Simulation summary

Na$_{2}$Te$_{2}$O$_{5}$ (sodium ditellurite) in No. 15, Te$_{i}$, in the growth that favours it most by r2SCAN with HSE06 band edges (remark: further charges may be stable) -> formation energy at the VBM for charge state -2 8.91 eV
Pb$_{2}$ZrTiO$_{6}$ (lead zirconate titanate 50/50) in No. 99, N$_{O}$, site 4d at 0.26 0.26 0.35, in the growth that favours it most by r2SCAN with HSE06 band edges -> formation energy at the VBM for charge state +2 1.59 eV, formation energy at the VBM for charge state 0 3.63 eV, formation energy at the VBM for charge state -1 4.44 eV
BaSrZn2O2Se2 in P3m1, Al on Zn's site, site 1c at 2/3 1/3 0.77, in the growth that favours it most by r2SCAN with HSE06 band edges -> formation energy at the VBM for charge state +1 0.45 eV, formation energy at the VBM for charge state 0 3.56 eV, formation energy at the VBM for charge state -1 7.26 eV
LiNbO3-type magnesium titanium trioxide in No. 161, Co$_{Mg}$, in the growth that favours it most by r2SCAN with HSE06 band edges (remark: further charges may be stable) -> formation energy at the VBM for charge state +3 -4.48 eV, formation energy at the VBM for charge state +2 -3.69 eV, formation energy at the VBM for charge state +1 -2.27 eV, formation energy at the VBM for charge state 0 0.27 eV, formation energy at the VBM for charge state -1 4.34 eV
Li$_{8}$N$_{2}$Se in No. 109, Se$_{N}$, in the growth that favours it most by r2SCAN with HSE06 band edges -> formation energy at the VBM for charge state +1 -0.28 eV, formation energy at the VBM for charge state 0 2.71 eV
diamond cubic Si in Fd-3m, interstitial As, in the growth that favours it most by r2SCAN with HSE06 band edges -> formation energy at the VBM for charge state +1 3.59 eV, formation energy at the VBM for charge state 0 4.06 eV, formation energy at the VBM for charge state -1 4.95 eV
Ca$_{5}$SrS$_{6}$ in No. 12, H$_{i}$, in the growth that favours it most by r2SCAN with HSE06 band edges -> formation energy at the VBM for charge state +1 0.12 eV, formation energy at the VBM for charge state -1 4.43 eV
CdP$_{4}$ (cadmium tetraphosphide) in No. 14, N$_{P}$, site 4e at 0.26 0.21 0.75, in the growth that favours it most by r2SCAN with HSE06 band edges -> formation energy at the VBM for charge state 0 1.29 eV, formation energy at the VBM for charge state -2 3.74 eV
ordered In$_{0.5}$Al$_{0.5}$Sb in No. 160, Al$_{i}$, in the growth that favours it most by r2SCAN+rVV10 with HSE06 band edges (remark: further charges may be stable) -> formation energy at the VBM for charge state +3 1.95 eV, formation energy at the VBM for charge state +2 1.69 eV, formation energy at the VBM for charge state 0 3.21 eV
w-aluminium nitride, Co$_{Al}$, in the growth that favours it most by r2SCAN with HSE06 band edges -> formation energy at the VBM for charge state +2 0.80 eV, formation energy at the VBM for charge state +1 1.34 eV, formation energy at the VBM for charge state 0 2.55 eV, formation energy at the VBM for charge state -1 5.05 eV, formation energy at the VBM for charge state -2 10.45 eV
CaSnF6 in Fm-3m, Sb on Sn's site, in the growth that favours it most by r2SCAN with HSE06 band edges -> formation energy at the VBM for charge state +1 -4.52 eV, formation energy at the VBM for charge state -1 7.26 eV
Sc(TeO3)F in Pnna, Te on Sc's site, site 4d at 0.07 0.25 0.25, in the growth that favours it most by r2SCAN with HSE06 band edges (remark: further charges may be stable) -> formation energy at the VBM for charge state +1 -0.26 eV, formation energy at the VBM for charge state 0 2.63 eV, formation energy at the VBM for charge state -1 5.35 eV